DFT results

crystal; space group; case; method; remark; result
beta-iron monoboride; Pnma; (210)-oriented surface; r²SCAN; -; surface energy 2.16 J/m²
hexagonal PRhSr; P-6m2; -; PBEsol; -; lowest optical phonon at the zone centre (negative if imaginary) 106.5 cm⁻¹
tetragonal RuTaVW; P4mm; -4.5% uniaxial deformation along [110], cell otherwise fixed; r²SCAN; -; "density of states within about 0.2 eV of the Fermi level 0.416 states/eV per atom; mean Fermi velocity 3.887 10⁵ m/s; energy relative to the unstrained cell 42.08 meV/atom; uniaxial stress, positive in tension -20.51 GPa"
orthorhombic zinc monoantimonide; Pbca; -; r2SCAN + SOC; The undoped crystal's own electrons and holes change the coefficient by 10 μV/K or more up to 10¹⁹ per cm³ at 600 K and up to 10¹⁹ at 900 K, and the second set's often at heavier doping and lower temperature too. Those values, of which some even have their sign reversed, hang on the gap, and on giving electrons and holes the same relaxation time. r2SCAN usually makes a gap too narrow. HSE06 gives these bands a gap of 0.57 eV; "undoped Seebeck coefficient (300 K) -142 μV/K; undoped Seebeck coefficient (600 K) -96 μV/K; undoped Seebeck coefficient (900 K) -77 μV/K"
La5SbTe4; I4/mmm; -; r2SCAN+rVV10, with independent particles; -; "film's extinction coefficient k at 365 nm 0.97; film's refractive index n at 365 nm 2.73"
monoclinic LaMnOTe2; C2/m; at 300 kelvin; r²SCAN; -; "median free path (heat carriers) 16 nm; median speed (heat carriers) 1.7 km/s; median lifetime (heat carriers) 9.1 ps"
tetragonal Ir3RuY4; I4/mmm; -; r²SCAN; -; "colour CIELAB (L*) 75; colour CIELAB (a*) 7; colour CIELAB (b*) 18; colour CIELAB (C*) 19"
cubic GeMg6O8; Fm-3m; (100)-oriented surface, top layer Mg2GeO4, then O and, on the other side, top layer O, then Mg4O2; r²SCAN; -; "mean surface energy 1.06 J/m²; filled surface states above valence top 0.30 eV; empty surface states below conduction bottom 0.49 eV; mean tensile surface stress averaged over directions 2.7 N/m"
K3In2I5; C2/m; -; HSE06; -; computed band gap 2.89 eV
hexagonal BPd2Y; P6222; -; r²SCAN; -; "field gradient Vzz (B) 0.92 ×10²¹ V/m²; field gradient's asymmetry (B) 0.22; quadrupole coupling size (B) 0.903 MHz; highest NQR line (B) 0.455 MHz"
tetragonal GaGe5La8; I-4; -; r²SCAN; -; site moments (Ga) 0.13 μB
monoclinic BiBrCdSe2; C2/m; -; r2SCAN+rVV10 shifted to the HSE06 gap; -; "refractive index at long wavelengths 3.01; electronic permittivity 9.04; refractive index at 589 nm 3.47; birefringence at long wavelengths 0.366; birefringence at 589 nm 0.588; onset of direct absorption at 1 per μm 2.53 eV"
orthorhombic CsCuS; Cmcm; -; r2SCAN+rVV10; -; "energy above hull 0.0 meV/atom; cohesive energy 3.55 eV/atom; density 3.88 g/cm³"
ZnInAlS4; I-4; -; r²SCAN; -; "quadrupole coupling size (In) 62.2 MHz; highest NQR line (In) 10.4 MHz; field gradient Vzz (Al) -0.31 ×10²¹ V/m²; field gradient's asymmetry (Al) 0.00; quadrupole coupling size (Al) 1.09 MHz; highest NQR line (Al) 0.327 MHz"
monoclinic Al6B8EuO24Y; C2; -; r2SCAN shifted to the HSE06 gap; -; "onset of direct absorption at 1 per μm 2.95 eV; computed onset above band gap 0.02 eV; onset of direct absorption at 10 per μm 2.97 eV; direct absorption at 589 nm 0.00 per μm; efficiency of an ideal solar cell 0.5 μm thick by direct absorption 4.9 %"
monoclinic Ba3Cu4Si2; C2/m; -; r²SCAN; -; "permittivity at 633 nm (ε1) -1.2; permittivity at 633 nm (ε2) 14"